We ran r2SCAN on full-Heusler AlIr₂Mn and found that its energy above the convex hull is 18 meV/atom, its cohesive energy (E_coh) is 6.02 eV/atom, its D(EF) is 0.44 per eV per atom, its γ_bare is 4.20 mJ/(mol K²), its density is 14.11 g/cm^3 and its ΔHf (incl. SOC) is -0.729 eV/atom.

We ran PBEsol+DMFT on CaCo₄Mg in F-43m (uniaxial strain ∥ [001]: -0.75%) and found that its electronic specific heat coefficient Cel/T is 123.36 mJ/(mol K²).

We ran PBEsol+DMFT on AuCu₂GaS₄ in I-42m ((001)-plane biaxial strain: +2%) and found that its electronic specific heat coefficient Cel/T is 13.592 mJ/(mol K²).

When Mg₆PtRh₂ in P-3m1 is calculated with r2SCAN, the energy above the convex hull is 52 meV/atom, the cohesive energy (E_coh) is 3.46 eV/atom, the D(EF) is 0.23 per eV per atom, the γ_bare is 4.86 mJ/(mol K²), the density is 6.06 g/cm^3 and the ΔHf (incl. SOC) is -0.469 eV/atom.

When Ba₆OP₃ in Cmc2₁ is calculated with r²SCAN+rVV10, the phonon entropy at 50 K is 82 J/(mol K), the phonon entropy at 100 K is 189 J/(mol K), the phonon entropy at 200 K is 335 J/(mol K), the phonon entropy at 298 K is 429 J/(mol K), the phonon entropy at 600 K is 600 J/(mol K) and the phonon entropy at 1000 K is 726 J/(mol K).

When Pt₂RuZr₃ in P4/mmm is calculated with PBEsol+DMFT, the electronic specific heat coefficient Cel/T is 11.610 mJ/(mol K²).

When TaWB2 in Amm2 is calculated with r2SCAN, the energy above the convex hull is 0.0 meV/atom, the cohesive energy (E_coh) is 7.72 eV/atom, the D(EF) is 0.33 per eV per atom, the γ_bare is 3.08 mJ/(mol K²), the density is 14.91 g/cm^3 and the ΔHf (incl. SOC) is -0.635 eV/atom.

We ran r2SCAN on LaScAgGa in F-43m and found that its energy above the convex hull is 97 meV/atom, its cohesive energy (E_coh) is 3.82 eV/atom, its D(EF) is 0.75 per eV per atom, its γ_bare is 7.04 mJ/(mol K²) and its density is 6.32 g/cm^3.

When CuSnVS4 in Imma is calculated with r2SCAN, the energy above the convex hull is 0.0 meV/atom, the cohesive energy (E_coh) is 4.14 eV/atom, the D(EF) is 0.19 per eV per atom, the γ_bare is 3.22 mJ/(mol K²), the density is 4.50 g/cm^3 and the ΔHf (incl. SOC) is -0.763 eV/atom.

We ran r2SCAN on BMgPt₂ in P6₂22 and found that its energy above the convex hull is 52 meV/atom, its cohesive energy (E_coh) is 5.39 eV/atom, its D(EF) is 0.38 per eV per atom, its γ_bare is 3.60 mJ/(mol K²), its density is 11.85 g/cm^3 and its ΔHf (incl. SOC) is -0.543 eV/atom.

When CNbZr in P3m1 (1/1 SL) is calculated with PBEsol+DMFT, the electronic specific heat coefficient Cel/T is 8.256 mJ/(mol K²).

We ran r²SCAN+U+rVV10 on H₆MnO₁₆S₄ in P2₁/c and found that its Cv(50 K) is 89 J/(mol K), its Cv(100 K) is 167 J/(mol K), its Cv(200 K) is 275 J/(mol K), its Cv(298 K) is 356 J/(mol K), its Cv(600 K) is 508 J/(mol K) and its Cv(1000 K) is 586 J/(mol K).

We ran r2SCAN on La₂Rh₃RuSi₄ in P-4m2 and found that its energy above the convex hull is 0.0 meV/atom, its cohesive energy (E_coh) is 6.01 eV/atom, its D(EF) is 0.37 per eV per atom, its γ_bare is 8.7 mJ/(mol K²) and its density is 7.51 g/cm^3.

We ran r²SCAN+U on BaNiO₆SrW in F-43m and found that its Cv(50 K) is 45 J/(mol K), its Cv(100 K) is 101 J/(mol K), its Cv(200 K) is 167 J/(mol K), its Cv(298 K) is 200 J/(mol K), its Cv(600 K) is 234 J/(mol K) and its Cv(1000 K) is 244 J/(mol K).

We ran PBEsol+DMFT on Al₃Ni₂ in I4/mmm and found that its electronic specific heat coefficient Cel/T is 3.145 mJ/(mol K²).

As measured, CoS2 (Pa-3) has a Sommerfeld coefficient of 21 mJ/(mol K²) (ferromagnetic state). When pyrite CoS₂ (double counting: fixed, bands: r2scan, kelvin: 600) is calculated with r²SCAN+DMFT at 600 K with a fixed double counting, the magnetic-ion contribution to the states at the poorer edge of the DMFT gap (0 if there is no gap or a wide band sets it) is 0.00 % and the electronic heat capacity coefficient by DMFT is 16.8 mJ/(mol K²).

We ran r2SCAN on Sc2Rh5GaB2 in P4/mbm and found that its energy above the convex hull is 0.0 meV/atom, its cohesive energy (E_coh) is 6.01 eV/atom, its D(EF) is 0.25 per eV per atom, its γ_bare is 5.8 mJ/(mol K²) and its density is 8.81 g/cm^3.

When Li₁₂Mg₃Si₄ in I-43d is calculated with r2SCAN, the energy above the convex hull is 18 meV/atom, the cohesive energy (E_coh) is 2.49 eV/atom, the D(EF) is 0.08 per eV per atom, the γ_bare is 3.8 mJ/(mol K²) and the density is 1.47 g/cm^3.

We ran r²SCAN+U on B₂NiO₆V in P-1 and found that its phonon entropy at 50 K is 3 J/(mol K), its phonon entropy at 100 K is 19 J/(mol K), its phonon entropy at 200 K is 72 J/(mol K), its phonon entropy at 298 K is 125 J/(mol K), its phonon entropy at 600 K is 253 J/(mol K) and its phonon entropy at 1000 K is 367 J/(mol K).

We ran r2SCAN on Ni₂RhSi₂ in C2/m and found that its energy above the convex hull is 96 meV/atom, its cohesive energy (E_coh) is 5.38 eV/atom, its D(EF) is 0.39 per eV per atom, its γ_bare is 4.65 mJ/(mol K²) and its density is 7.66 g/cm^3.

When Cu₂LaLuO₆ in R32 is calculated with PBEsol+DMFT, the electronic specific heat coefficient Cel/T is 5.72 mJ/(mol K²).

When AlS₆Sc₂Y in R3 is calculated with r2SCAN, the phonon entropy at 50 K is 17 J/(mol K), the phonon entropy at 100 K is 72 J/(mol K), the phonon entropy at 200 K is 185 J/(mol K), the phonon entropy at 298 K is 270 J/(mol K), the phonon entropy at 600 K is 435 J/(mol K) and the phonon entropy at 1000 K is 560 J/(mol K).

When Cu₄Zn₅Zr in P4/mmm is calculated with r2SCAN, the energy above the convex hull is 50 meV/atom, the cohesive energy (E_coh) is 3.00 eV/atom, the D(EF) is 0.37 per eV per atom, the γ_bare is 8.7 mJ/(mol K²) and the density is 8.21 g/cm^3.

We ran r²SCAN+rVV10 on amorphous Al46Zr38Hf16 oxide (remark: a learned potential made the glass) and found that its S_vib at room temperature is 1.98 k_B per atom and its zero-point energy is 77.8 meV/atom.